DFT results

Ca2Pt2Ge (C2/c) | r2SCAN+DMFT at 600 K with a fixed double counting | magnetic ions' share of the states at the poorer edge of the gap by DMFT, taken as 0 if there is no gap or a wide band sets it: 0.00 % | electronic heat capacity coefficient by DMFT: 4.80 mJ/(mol K²)
AlHgTe2 (#140) | r2SCAN+rVV10 | energy above hull: 90 meV/atom | cohesive energy: 2.68 eV/atom | states at Fermi level: 0.27 per eV per atom | unenhanced Sommerfeld coefficient: 2.52 mJ/(mol K²) | density: 6.74 g/cm³ | formation energy with spin-orbit coupling: -0.295 eV/atom
amorphous Si77N18C5 at 2.630 g/cm³ | r2SCAN+rVV10 (remark: a learned potential made the glass) | vibrational entropy at 300 K: 2.01 k_B per atom | zero-point energy: 77.3 meV/atom
AlCoLa (#12) | PBEsol+DMFT | electronic heat capacity coefficient γ: 6.990 mJ/(mol K²)
Br9Cd2Cs3Pu (#164) | r2SCAN+rVV10 | energy above hull: 55 meV/atom | cohesive energy: 3.11 eV/atom | states at Fermi level: 0.28 per eV per atom | unenhanced Sommerfeld coefficient: 9.8 mJ/(mol K²) | density: 4.90 g/cm³ | formation energy with spin-orbit coupling: -1.625 eV/atom
NNi6Zn2 (#225), (111) slab, 4.2 Å film | PBEsol+DMFT | electronic heat capacity coefficient γ: 44.415 mJ/(mol K²)
N3Nb2V4Zn3 (#15) | r²SCAN | energy above hull: 49 meV/atom | cohesive energy: 4.99 eV/atom | states at Fermi level: 0.49 per eV per atom | unenhanced Sommerfeld coefficient: 13.8 mJ/(mol K²) | density: 7.31 g/cm³
amorphous Fe78B13Cr9 | r²SCAN (remark: a learned potential made the glass) | vibrational entropy at 300 K: 3.25 k_B per atom | zero-point energy: 43.7 meV/atom
CoTa8 (#139), -3% biaxial strain in the (001) plane | PBEsol+DMFT | electronic heat capacity coefficient γ: 17.811 mJ/(mol K²)
B2CaO6Y (#148) | r²SCAN | energy above hull: 128 meV/atom | cohesive energy: 6.50 eV/atom | states at Fermi level: 0.49 per eV per atom | unenhanced Sommerfeld coefficient: 11.4 mJ/(mol K²) | density: 3.33 g/cm³
Co4TiZr3 (#47) | PBEsol+DMFT | electronic heat capacity coefficient γ: 31.336 mJ/(mol K²)
F12MgRb2V3 (#12) | r2SCAN+U | energy above hull: 9 meV/atom | states at Fermi level: 0.27 per eV per atom | unenhanced Sommerfeld coefficient: 11.3 mJ/(mol K²) | density: 3.45 g/cm³